Compound  Symmetry  Theory  Remark  Result
AgAl₂CuS₄  I-42m  PET-OMAD-S (machine-learned potential)  -  cell volume (16 atoms) 308.6 Å³
As₂BiCd₂Ge₂P  C2  PET-OMat-S (machine-learned potential)  -  cell volume 442.8 Å³; number of atoms in the cell 16
GaLaMoO₆  P2₁/m  r2SCAN  -  cell volume 229.1 Å³; number of atoms in the cell 18
Mg₂N₃V  Cmc2₁  PBEsol  -  cell volume 286.3 Å³; number of atoms in the cell 24
Mg3GeZn3O7  R3m  SevenNet-0 (machine-learned potential)  -  cell volume (hexagonal axes) 538.6 Å³; number of atoms in the cell 42
CuHf23N12  Pmm2  r2SCAN  -  cell volume (36 atoms) 549.0 Å³; volume per atom 15.25 Å³
Li2CoNi3Ge2  P-4m2  r2SCAN  -  cell volume (8 atoms) 88.56 Å³; volume per atom 11.07 Å³
Br₆CdCsY  P312  vdW-DF3-opt2  doubtful: it relaxed to a cell whose proportions differ from the given one's by over 8%  cell volume 348.0 Å³; number of atoms in the cell 9
Al₃Ni₂  Immm  PBEsol  -  cell volume (10 atoms) 130.3 Å³
BaSn  Cmcm  PET-OMat-S (machine-learned potential)  -  cell volume 326.4 Å³; number of formula units Z 4; volume per atom 40.81 Å³
pyrite-type MgSe2  Pa-3  r²SCAN+rVV10  -  cell volume 267.0 Å³; number of formula units Z 4
Si2TeS3  P21/c  r²SCAN+rVV10  -  cell volume 638.6 Å³; number of atoms in the cell 24
AgGa₂LiS₄  I-4  PBEsol  -  cell volume (16 atoms) 325.2 Å³; volume per atom 20.33 Å³
CaCdO₂  P4/mmm  PBEsol  -  cell volume 52.77 Å³; number of formula units Z 1
AlLiO₄Ti  Imma  r2SCAN  -  cell volume (Z = 4) 273.0 Å³
AsIn₄PSb₂  R3m  r²SCAN+rVV10+SOC  -  cell volume (hexagonal axes) 734.4 Å³; number of formula units Z 3
Cs2CoO3  C2/m  r²SCAN+U  -  cell volume 532.1 Å³; number of atoms in the cell 24; volume per atom 22.17 Å³
chalcopyrite As₂CdSi  -  PBE  -  cell volume (16 atoms) 396.6 Å³
Cu₂GeMgTe₄  I-42m  r²SCAN+rVV10  -  cell volume (Z = 2) 448.3 Å³
Al₂NiSc  Cmcm  vdW-DF-C09  -  cell volume 251.5 Å³; number of atoms in the cell 16
O₁₀Os₂Pm₃  C2/m  r2SCAN  -  cell volume 375.0 Å³; number of formula units Z 2
Pb2HgBr6  P-31m  optB86b-vdW  -  cell volume (9 atoms) 303.2 Å³
NbSbSn  Fmmm  r2SCAN  -  cell volume 530.9 Å³; number of formula units Z 8; volume per atom 22.12 Å³
AgSe₂Y  P3m1  LDA  -  cell volume 97.90 Å³; number of formula units Z 1; volume per atom 24.48 Å³
La₃Ru₂Zn  P4/mmm  r2SCAN  -  cell volume (6 atoms) 143.2 Å³
As₂CaK₂Mg  P-4m2  vdW-DF3-opt1  -  cell volume (6 atoms) 172.4 Å³; volume per atom 28.73 Å³
Cs₄NpSe₈Y₃  R-3m  r²SCAN+rVV10  -  cell volume (hexagonal axes, Z = 3) 1560 Å³; volume per atom 32.49 Å³
HfSSe  P2₁/m  r²SCAN+rVV10  -  cell volume (6 atoms) 143.8 Å³; volume per atom 23.97 Å³
Ge₃Mn₄Sc₄Si  Pm  PBEsol  not the ground state  cell volume 187.1 Å³; number of formula units Z 1
Fe₂NiRh₄Sn  I4/mmm  r2SCAN  -  cell volume (Z = 2) 222.6 Å³; volume per atom 13.91 Å³
SnPt3Te8  C2/m  MACE-MPA-0 (machine-learned potential)  -  cell volume 654.0 Å³; number of atoms in the cell 24
Mn₂Nb₃Ta  Fmm2  MACE-MPA-0 (machine-learned potential)  -  cell volume 389.6 Å³; number of formula units Z 4